compound; space group; method; remark; E_mix (ref. Mg2Zn3O5 and Mg2Cd3O5, both Imm2) [meV/atom]
Cd1 Mg2 O5 Zn2; Cm, no. 8; r²SCAN+D3(BJ)-ATM; doubtful: it includes the strain energy of another functional's geometry; 4.195